Simulation summary

Hf3Pt3Ge2C [I-4m2] was studied in PET-OMAD-S (machine-learned potential), where its unit cell volume (18 atoms) equals 324.5 Å³.
SrBi2F8 [C2/m] was studied in r²SCAN, where its unit cell volume (22 atoms) equals 315.0 Å³.
Rb8CmO6 [P-1] was studied in r2SCAN+rVV10, where its volume of the conventional unit cell (15 atoms) equals 328.9 Å³.
Within r2SCAN+U, Li3Co5O8 [R-3m] is found to have a unit-cell volume (hexagonal axes, 48 atoms) of 410.4 Å³.
Within r2SCAN+rVV10, RbN3 [P4/mmm] is found to have a unit cell volume of 75.84 Å³ and a number of formula units Z of 1.
HfTiAu2 [P4mm] was studied in HSE, where its unit cell volume equals 72.24 Å³ and its number of formula units Z equals 1.
Ga2Al2As3Sb [Cm] was studied in GGA-PBEsol, where its unit cell volume equals 389.7 Å³ and its number of formula units Z equals 2.
Ba3Zn2Pb2Si2 [Cm] was studied in MACE-MPA-0 (machine-learned potential), where its cell volume (18 atoms) equals 560.6 Å³ and its volume per atom equals 31.14 Å³.
Mg4SSeTe2 [P3m1] was studied in DFT-LDA, where its conventional cell volume equals 220.7 Å³ and its number of atoms in the cell equals 8.
CsRb2P [Cmcm] was studied in r2SCAN+rVV10, where its conventional cell volume (16 atoms) equals 576.8 Å³.
Within PET-OMat-S (machine-learned potential), Mn2V2O7 [C2/m] is found to have a unit cell volume of 293.2 Å³, a number of atoms in the cell of 22 and a volume per atom of 13.33 Å³.
Pb3GaCl7 [C2/m] was studied in r2SCAN+rVV10, where its volume of the conventional unit cell (Z = 2) equals 629.0 Å³.
Cd2ZnSe3 [I-4m2] was studied in r²SCAN, where its volume of the conventional unit cell (12 atoms) equals 320.7 Å³.
CuNiCrS4 [I222] was studied in vdW-DF-cx, where its unit cell volume (Z = 2) equals 253.7 Å³.
CrIrZn4 [C2/m] was studied in PET-OMat-S (machine-learned potential) (remark: not the ground state), where its unit-cell volume (Z = 2) equals 169.2 Å³.
RbSnInBr2Cl4 [C2] was studied in r²SCAN, where its unit cell volume equals 631.2 Å³, its number of formula units Z equals 2 and its volume per atom equals 35.06 Å³.
CuNpO2(TeO3)2 [P-1] was studied in r2SCAN+rVV10, where its unit-cell volume equals 177.7 Å³, its number of atoms in the cell equals 12 and its volume per atom equals 14.81 Å³.
Within MACE-MPA-0 (machine-learned potential), SnSiO4 [I-4] is found to have a cell volume of 223.2 Å³ and a number of formula units Z of 2.
Within r2SCAN+rVV10, TlSb2O6 [P-31m] is found to have a unit cell volume of 125.3 Å³, a number of atoms in the cell of 9 and a volume per atom of 13.92 Å³.
Within r²SCAN, InAgAs2 [P2/m] is found to have a conventional cell volume of 91.07 Å³ and a number of formula units Z of 1.
Within GGA-PBE, Pb2ZrSnO6 [Pmm2] is found to have a volume of the conventional unit cell of 146.2 Å³ and a number of formula units Z of 1.
Within GGA-PBEsol, Y3BiO2S4 [Cm] is found to have a unit cell volume (Z = 2) of 387.6 Å³.
Within PET-OMAD-S (machine-learned potential), Cd6S3SeTe2 [P3m1] is found to have a unit cell volume of 338.9 Å³ and a number of formula units Z of 1.
HfTi3N4 [Pm-3m] was studied in r²SCAN, where its conventional cell volume equals 80.88 Å³, its number of formula units Z equals 1 and its volume per atom equals 10.11 Å³.
LaCuSb2 [P4/nmm] was studied in r²SCAN, where its unit cell volume (8 atoms) equals 201.2 Å³.
Within r²SCAN, La6Au5Zn [Immm] is found to have a volume of the conventional unit cell of 644.2 Å³ and a number of formula units Z of 2.
cubic CeO2 was studied in GGA-PBEsol, where its unit cell volume (12 atoms) equals 157.6 Å³.
ω-Ti was studied in DFT-LDA, where its unit cell volume (3 atoms) equals 47.67 Å³ and its volume per atom equals 15.89 Å³.
V3Se2 [I4/mmm] was studied in r2SCAN+rVV10, where its cell volume V equals 164.0 Å³, its number of atoms in the cell equals 10 and its volume per atom equals 16.40 Å³.
Within r²SCAN, BaIrPdAs2 [I-4m2] is found to have a unit-cell volume of 221.4 Å³ and a number of formula units Z of 2.
La2Ir5Zn5 [Pmmm] was studied in r²SCAN, where its cell volume V (12 atoms) equals 207.8 Å³ and its volume per atom equals 17.32 Å³.
Within PET-MAD-S 1.6 (machine-learned potential), Hf2ZrZn3Al6 [C2/m] is found to have a unit cell volume of 393.5 Å³ and a number of atoms in the cell of 24.